Simulation summary

r²SCAN run on H3O8PRb2Se (space group Pc) finished: mean force-constant self-term for Rb = 35 N/m, mean force-constant self-term for H = 171 N/m, mean force-constant self-term for P = 1060 N/m, mean force-constant self-term for Se = 963 N/m, mean force-constant self-term for O = 339 N/m
r²SCAN run on BFe6Si2 (space group P-62m) finished: mean force-constant self-term for Fe = 185 N/m, mean force-constant self-term for Si = 202 N/m, mean force-constant self-term for B = 161 N/m
r²SCAN run on Li5O5Ta (space group C2/m) finished: mean force-constant self-term for Li = 70 N/m, mean force-constant self-term for Ta = 538 N/m, mean force-constant self-term for O = 207 N/m
r²SCAN run on F6RuSr (space group P-1) finished: mean force-constant self-term for Sr = 65 N/m, mean force-constant self-term for Ru = 725 N/m, mean force-constant self-term for F = 141 N/m